Simulation summary

[r2SCAN+rVV10] CrMoNi₈ (#83): volume of the conventional unit cell = 108.1 Å³, number of formula units Z = 1
[r2SCAN meta-GGA] Tl₂SnO₃ (#62): volume of the unit cell = 526.1 Å³, number of atoms in the cell = 24, volume per atom = 21.92 Å³
[rev-vdW-DF2] NbWS2Se2 (P3m1): cell volume V (6 atoms) = 119.3 Å³
[r2SCAN meta-GGA] cubic BaFeO₃: unit cell volume = 61.15 Å³, number of atoms in the cell = 5